* Ag4Ga in I4/m, tetragonal: r2SCAN+rVV10 unit cell volume (Z = 2) 166.8 Å³, volume per atom 16.68 Å³
* Ni2Rh2As5 in P-6m2, hexagonal: r²SCAN unit cell volume 146.8 Å³, number of formula units Z 1